DFT results

1. Sc$_3$GaN$_4$ (No. 221): PET-OMAD-S (machine-learned potential) unit cell volume 86.38 Å³, number of formula units Z 1
2. Nb$_2$Te (No. 129): r2SCAN+rVV10 volume of the unit cell 129.5 Å³, number of formula units Z 2